{"compound": "Ti₃BO", "space_group": "No. 62", "system": "(101) facet", "method": "DFT (r2SCAN)", "surface energy [J/m²]": 2.49}
{"compound": "CoAs₂O₆", "space_group": "No. 162", "system": "(10-11) facet, half a plane of Co termination above O", "method": "r2SCAN+U", "surface energy [J/m²]": 1.13}
{"compound": "Nb5Al", "space_group": "Cmmm", "system": "(010) surface, 20.4 Å film", "method": "DFT (LDA)", "remark": "doubtful: it includes the strain energy of another functional's geometry", "surface energy [J/m²]": 2.88}
{"compound": "NiCuAl", "space_group": "No. 63", "system": "(131) facet, NM calculation", "method": "DFT (r2SCAN)", "surface energy [J/m²]": 1.79}
{"compound": "ScNi2Al", "space_group": "Fm-3m", "system": "(110) surface, no spin", "method": "DFT-PBEsol", "surface energy [J/m²]": 1.68}
{"compound": "low cristobalite (SiO₂)", "system": "(001) facet, 8.8 Å thick film", "lab value": "SiO2 (amorphous): mean surface energy 0.27 J/m² (surface enthalpy)", "method": "hybrid DFT (HSE06)", "surface energy [J/m²]": 2.14}
{"compound": "Li2H4TeO6", "space_group": "C2/m", "system": "(001) surface", "method": "r2SCAN+rVV10", "remark": "perhaps lowered by a distortion", "surface energy [J/m²]": 0.76}
{"compound": "antiperovskite La₃AlC", "system": "(110) facet, half a plane of La termination above LaAlC", "method": "DFT (r2SCAN)", "surface energy [J/m²]": 0.78}
{"compound": "SrPt₂Al", "space_group": "No. 166", "system": "(10-11) facet, half a plane of Sr termination above Pt", "method": "DFT (r2SCAN)", "surface energy [J/m²]": 1.16}
{"compound": "NdVO₃", "space_group": "No. 11", "system": "(010) facet", "method": "r2SCAN+U", "surface energy [J/m²]": 1.48}
{"compound": "VSiF₆", "space_group": "No. 148", "system": "(01-12) facet, F termination above 2 F", "method": "r2SCAN+U", "surface energy [J/m²]": 0.54}
{"compound": "Zr₄CoPd", "space_group": "No. 124", "system": "(101) facet, 8.2 Å thick film", "method": "EAM (force field)", "surface energy [J/m²]": 1.65}